| crystal | symmetry | functional | bandgap difference (lowest direct − fundamental, DD-r2SCANH) [eV] |
|---|---|---|---|
| MgSc4Al6O16 | C2/m | DD-r2SCANH | 0.07 |